Simulation summary

With revPBE, we obtain for SnSiGe2 [P-4m2] a unit cell volume of 107.2 Å³ and a number of formula units Z of 1.